Calculated properties

1. CuIn3Ga3Ge2 [P-62m, hexagonal]: r2SCAN cell volume (Z = 1) 179.1 Å³
2. antifluorite sodium monosulfide [Fm-3m, cubic]: PBEsol+D3(BJ) cell volume (12 atoms) 258.7 Å³